Calculated properties

| compound | space group | theory | result |
|---|---|---|---|
| α-cristobalite silica | P41212 | PBEsol+D3(BJ) | volume of the conventional unit cell 162.6 Å³; number of formula units Z 4; volume per atom 13.55 Å³ |
| cubic Mg3Al intermetallic | Pm-3m | DFT-PBEsol | unit cell volume (Z = 1) 82.51 Å³ |
| cubic Ag4SnBi intermetallic | F-43m | rev-vdW-DF2 | volume of the unit cell (24 atoms) 507.2 Å³; volume per atom 21.13 Å³ |
| wurtzite BP | P63mc | GFN1-xTB (tight binding) | unit cell volume (4 atoms) 47.93 Å³ |